Simulation summary

crystal & symmetry & theory & result \\
\hline
FeNbS4 (iron niobium sulfide) & P-6m2, hexagonal & rVV10 & volume of the conventional unit cell 110.6 Å³; number of formula units Z 1; volume per atom 18.43 Å³ \\
Ta5MoN6 (tantalum molybdenum nitride) & Pmm2, orthorhombic & r²SCAN & volume of the conventional unit cell (12 atoms) 128.4 Å³ \\
Y2ON & I41/amd & r²SCAN & volume of the conventional unit cell 226.9 Å³; number of formula units Z 4; volume per atom 14.18 Å³ \\
CoAuIn4 & P4/mmm & PBEsol & volume of the conventional unit cell 126.1 Å³; number of formula units Z 1 \\
intermetallic ThIr2In & P63/mmc, hexagonal & r²SCAN & volume of the conventional unit cell 165.0 Å³; number of atoms in the cell 8; volume per atom 20.63 Å³ \\
HfTaGe2 (hafnium tantalum germanide) & P4/mmm, tetragonal & TPSS & volume of the conventional unit cell (4 atoms) 74.05 Å³ \\
intermetallic ZrPt6Ga & P4/mmm, tetragonal & r²SCAN & volume of the conventional unit cell 125.0 Å³; number of formula units Z 1 \\
intermetallic HfNi2Ir & P4/mmm, tetragonal & r²SCAN & volume of the conventional unit cell 54.56 Å³; number of formula units Z 1; volume per atom 13.64 Å³ \\
InGeTe2 & R-3m & r2SCAN+rVV10 & volume of the conventional unit cell (hexagonal axes, 12 atoms) 334.1 Å³ \\
BiCr3F12 (bismuth chromium fluoride) & Im-3m, cubic & PBE+U & volume of the conventional unit cell 540.2 Å³; number of atoms in the cell 32 \\
YFe2O5 & Cmc21 & r2SCAN+U & volume of the conventional unit cell (32 atoms) 417.0 Å³ \\
intermetallic MoCr5 & C2/m, monoclinic & HSE06 & volume of the conventional unit cell (12 atoms) 142.9 Å³ \\
Pb8Se3Te2S3 & P2/m, monoclinic & PET-MAD-S 1.6 (machine-learned potential) & volume of the conventional unit cell 479.7 Å³; number of formula units Z 1; volume per atom 29.98 Å³ \\
MgHgO2 (magnesium mercury oxide) & R-3m, rhombohedral & MACE-MPA-0 (machine-learned potential) & volume of the conventional unit cell (hexagonal axes) 168.2 Å³; number of atoms in the cell 12; volume per atom 14.01 Å³ \\
intermetallic Pr24Mg7Al & P4/mmm, tetragonal & r²SCAN & volume of the conventional unit cell (32 atoms) 1030 Å³ \\
Fe2RhGe (iron rhodium germanide) & F-43m, cubic & r²SCAN & volume of the conventional unit cell 203.2 Å³; number of formula units Z 4; volume per atom 12.70 Å³ \\
Hf2N (hafnium nitride) & P42/mnm, tetragonal & SevenNet-l3i5 (machine-learned potential) & volume of the conventional unit cell (Z = 2) 93.15 Å³ \\
Na2LaBiO4 (sodium lanthanum bismuth oxide) & P2/m, monoclinic & r²SCAN & volume of the conventional unit cell (Z = 1) 124.2 Å³ \\
intermetallic Ag2CuSn & Pmn21, orthorhombic & r²SCAN & volume of the conventional unit cell (Z = 2) 138.3 Å³ \\
cubic Nb3Sn & - & r²SCAN & volume of the conventional unit cell (Z = 2) 149.2 Å³ \\
2H-SiC & P63mc & PBE+D4 & volume of the conventional unit cell 41.19 Å³; number of formula units Z 2; volume per atom 10.30 Å³ \\
LiSrPO4 & P31c, trigonal & r²SCAN & volume of the conventional unit cell 529.2 Å³; number of atoms in the cell 42; volume per atom 12.60 Å³ \\
Li2MnAlO4 (lithium manganese aluminum oxide) & P21/c, monoclinic & r2SCAN+U & volume of the conventional unit cell 313.3 Å³; number of formula units Z 4 \\
AlB3SbAs3 & Pm, monoclinic & rMS-RPBEl & volume of the conventional unit cell (Z = 1) 138.2 Å³; volume per atom 17.27 Å³ \\